{"compound": "rhombohedral Cu3ZnMnS5", "space_group": "#160", "method": "DFT-r2SCAN", "ΔH_f [eV/atom]": -0.56}
{"compound": "cubic Sc3Se3S(100) surface", "space_group": "#214", "method": "DFT-r2SCAN", "workfunction [eV]": 3.87}
{"compound": "tetragonal ScTiCu4In2", "space_group": "#123", "method": "PET-OMat-S (machine-learned potential)", "isotropic shear modulus μ (Hill approximation) [GPa]": 45.50, "E_Hill [GPa]": 119.0, "elastic tensor component C11 [GPa]": 184.6, "elastic tensor component C12 [GPa]": 35.54, "elastic tensor component C13 [GPa]": 88.61, "elastic tensor component C33 [GPa]": 134.9}
{"compound": "tetragonal La2Pd5Cu2Ag", "space_group": "#127", "method": "DFT-r2SCAN", "Im ε_inter at ħω = 3 eV": 15, "Im ε_inter at ħω = 5 eV": 8.7}
{"compound": "hexagonal Sc4InC2S(11-20) surface", "space_group": "#187", "system": "slab thickness = 8.4 Å", "method": "DFT-HSE06", "workfunction [eV]": 3.28}
{"compound": "LiMnP2O7", "space_group": "C2", "method": "r2SCAN+U", "VB1–VB2 splitting in the spin channel of the VBM [eV]": 0.43}
{"compound": "triclinic Rb2H7P3O9", "space_group": "#2", "system": "hole-type charge carriers", "method": "r2SCAN with spin–orbit coupling", "remark": "The holes are so heavy that they may hop rather than move in bands, which the calculation assumes", "Seebeck coefficient at 900 K and a carrier concentration of 1e+18 cm⁻³ [μV/K]": 829, "Seebeck coefficient at 900 K and a carrier concentration of 1e+19 cm⁻³ [μV/K]": 631, "Seebeck coefficient at 900 K and a carrier concentration of 1e+20 cm⁻³ [μV/K]": 432, "Seebeck coefficient at 900 K and a carrier concentration of 1e+21 cm⁻³ [μV/K]": 232}
{"compound": "V3Ge", "space_group": "P4/mmm", "method": "DFT-r2SCAN", "(ρλ)_max (worst transport axis) [×10⁻¹⁶ Ω m²]": 12.6}